formula, space group, case, method, remark, result
triclinic Cd(H2PO3)2·H2O, P-1, electron carriers, r2SCAN with spin–orbit coupling, -, maximum PF/τ at room temperature 9.7 ×10¹⁰ W/(m K² s); maximum PF/τ at 600 K 18 ×10¹⁰ W/(m K² s); maximum PF/τ at 900 K 23 ×10¹⁰ W/(m K² s)
Sr2BiV3O11, P-1, holes, HSE06 with spin–orbit coupling, "The holes are so heavy that they may hop rather than move in bands, which the calculation assumes", maximum PF/τ at room temperature 3.9 ×10¹⁰ W/(m K² s); maximum PF/τ at 600 K 3.6 ×10¹⁰ W/(m K² s); maximum PF/τ at 900 K 3.2 ×10¹⁰ W/(m K² s)
Cs3TiF7, P4/mbm, holes, r2SCAN with spin–orbit coupling, -, maximum PF/τ at 600 K 36 ×10¹⁰ W/(m K² s); maximum PF/τ at 900 K 36 ×10¹⁰ W/(m K² s)
baddeleyite-type HfO2, -, electron carriers, HSE06 with spin–orbit coupling, -, maximum PF/τ at room temperature 6.5 ×10¹⁰ W/(m K² s); maximum PF/τ at 600 K 19 ×10¹⁰ W/(m K² s); maximum PF/τ at 900 K 33 ×10¹⁰ W/(m K² s)
rhombohedral KLaO2, R-3m, hole-type charge carriers, HSE06 with spin–orbit coupling, -, maximum PF/τ at room temperature 22 ×10¹⁰ W/(m K² s); maximum PF/τ at 600 K 32 ×10¹⁰ W/(m K² s); maximum PF/τ at 900 K 35 ×10¹⁰ W/(m K² s)
tetragonal SiTe2, I-42d, hole-type charge carriers, HSE06 with spin–orbit coupling, -, maximum PF/τ at room temperature 7.6 ×10¹⁰ W/(m K² s); maximum PF/τ at 600 K 22 ×10¹⁰ W/(m K² s); maximum PF/τ at 900 K 35 ×10¹⁰ W/(m K² s)
BaSi(PO4)2, C2/m, holes, r2SCAN with spin–orbit coupling, -, maximum PF/τ at room temperature 16 ×10¹⁰ W/(m K² s); maximum PF/τ at 600 K 26 ×10¹⁰ W/(m K² s); maximum PF/τ at 900 K 33 ×10¹⁰ W/(m K² s)
Ba3SrMg4F16, Cm, electrons, HSE06 with spin–orbit coupling, -, maximum PF/τ at room temperature 3.1 ×10¹⁰ W/(m K² s); maximum PF/τ at 600 K 8.4 ×10¹⁰ W/(m K² s); maximum PF/τ at 900 K 15 ×10¹⁰ W/(m K² s)
orthorhombic Ba2TaO3N, Cmcm, hole-type charge carriers, r2SCAN with spin–orbit coupling, -, maximum PF/τ at room temperature 9.1 ×10¹⁰ W/(m K² s); maximum PF/τ at 600 K 17 ×10¹⁰ W/(m K² s); maximum PF/τ at 900 K 23 ×10¹⁰ W/(m K² s)
tetragonal ordered Cd0.2Zn0.8Se, I-4m2, hole-type charge carriers, r2SCAN with spin–orbit coupling, -, maximum PF/τ at room temperature 6.1 ×10¹⁰ W/(m K² s); maximum PF/τ at 600 K 14 ×10¹⁰ W/(m K² s); maximum PF/τ at 900 K 29 ×10¹⁰ W/(m K² s)
PbS2, Pa-3, electrons, HSE06 with spin–orbit coupling, -, maximum PF/τ at room temperature 22 ×10¹⁰ W/(m K² s); maximum PF/τ at 600 K 41 ×10¹⁰ W/(m K² s); maximum PF/τ at 900 K 47 ×10¹⁰ W/(m K² s)
hexagonal LaTa7O19, P-6c2, electron carriers, HSE06 with spin–orbit coupling, -, maximum PF/τ at room temperature 7.5 ×10¹⁰ W/(m K² s); maximum PF/τ at 600 K 11 ×10¹⁰ W/(m K² s); maximum PF/τ at 900 K 14 ×10¹⁰ W/(m K² s)
skutterudite CoP3, -, electron carriers, HSE06 with spin–orbit coupling, -, maximum PF/τ at room temperature 19 ×10¹⁰ W/(m K² s); maximum PF/τ at 600 K 47 ×10¹⁰ W/(m K² s); maximum PF/τ at 900 K 70 ×10¹⁰ W/(m K² s)
AgAl5Te8, P-42m, holes, r2SCAN with spin–orbit coupling, "The undoped crystal's own electrons and holes change the coefficient by 10 μV/K or more up to 10¹⁸ per cm³ at 900 K, and the second set's often at heavier doping and lower temperature too. Those values hang on the gap, and on giving electrons and holes the same relaxation time. r2SCAN usually makes a gap too narrow. HSE06 gives these bands a gap of 1.63 eV", maximum PF/τ at room temperature 19 ×10¹⁰ W/(m K² s); maximum PF/τ at 600 K 40 ×10¹⁰ W/(m K² s); maximum PF/τ at 900 K 55 ×10¹⁰ W/(m K² s)
monoclinic SbAsSe3, P2_1/m, electron carriers, r2SCAN with spin–orbit coupling, "The undoped crystal's own electrons and holes change the coefficient by 10 μV/K or more up to 10¹⁹ per cm³ at 600 K and up to 10²⁰ at 900 K, and the second set's often at heavier doping and lower temperature too. Those values hang on the gap, and on giving electrons and holes the same relaxation time. r2SCAN usually makes a gap too narrow. HSE06 gives these bands a gap of 0.54 eV", maximum PF/τ at room temperature 14 ×10¹⁰ W/(m K² s); maximum PF/τ at 600 K 34 ×10¹⁰ W/(m K² s); maximum PF/τ at 900 K 49 ×10¹⁰ W/(m K² s)
rhombohedral As2Te2Se, R-3m, electron carriers, HSE06 with spin–orbit coupling, -, "max. power factor/τ (Seebeck magnitude ≥ 100 μV/K, T = 300 K) 5.6 ×10¹⁰ W/(m K² s)"